Calculated properties

Crystal & Symmetry & Method & Remark & Net moment [μB per formula unit] \\
\hline
Hf₅Fe₄Ga & P4/mmm, tetragonal & DFT (LDA) & - & 0.49 \\
Pd₃Co₂ & Cmmm, orthorhombic & PBEsol+SOC & another spin order may be lower & 4.74 \\